Simulation summary

| Formula | Symmetry | System | Functional | Remark | Result |
|---|---|---|---|---|---|
| CaNi4B | P6/mmm | - | r2SCAN | - | vibrational Helmholtz free energy at 50 K 45 meV per atom; vibrational Helmholtz free energy at 100 K 43 meV per atom; vibrational Helmholtz free energy at 200 K 30 meV per atom; vibrational Helmholtz free energy at 298 K 7 meV per atom; vibrational Helmholtz free energy at 600 K -104 meV per atom; vibrational Helmholtz free energy at 1000 K -308 meV per atom |
| BaAg2SiO3Se | Cmm2 | - | r2SCAN | - | ΔEf -1.69 eV per atom |
| La4MgAg5 | P4/mmm | - | r2SCAN | - | G-modulus 15.0 GPa; modulus of elasticity 41.3 GPa; Poisson's ratio 0.37; D_calc 7.18 g/cm^3; bulk modulus 51.8 GPa; universal anisotropy factor AU 1.1 |
| Sc4TeSe3 | Pmmm | neutral Sc vacancy (site 3 of 3), 32-atom cell, from the pure elements | MS-B86bl | doubtful: it includes the strain energy of another functional's geometry | defect formation enthalpy ΔHf -0.11 eV |
| SrSnF6 | Fm-3m | point defect F_{i} | HSE06 | - | (1+/0) defect level above the top of the valence band 1.30 eV; donor ionization energy (1+/0) 6.80 eV; acceptor ionization energy (0/1-) 2.70 eV; (0/1-) defect level below the bottom of the conduction band 5.40 eV |
| LaAlY2Ag4 | P4/nmm | 2:2 superlattice | r2SCAN | - | volume per atom 22.8 Å3/atom |
| VCrGaC | P63mc | - | PBEsol | - | volume per atom 11.2 Å3/atom |
| LiSiBO4 | Pc | - | r2SCAN, for one domain at 0 K | - | unsigned longitudinal piezoelectric modulus d in the c direction 2.8 pC/N |
| Hf3NiPd3As4 | Pm | - | r2SCAN | - | electronic density of states at the Fermi level N(EF) 0.078 per eV per atom |
| ordered CsLaZn0.5Cd0.5S3 | Amm2 | - | ωB97X | - | theoretical Eg (direct) 8.502 eV |
| Rh2Cu | P-3m1 | - | r2SCAN | - | spectral width of the indefinite-permittivity range 0.00 eV; interband ε2 averaged over 800–2500 nm 82 |
| C7H5F2NO | P21/c | - | r2SCAN+rVV10 | - | energy above the convex hull 283 meV per atom; cohesive energy 5.13 eV per atom; D_calc 1.67 g/cm^3 |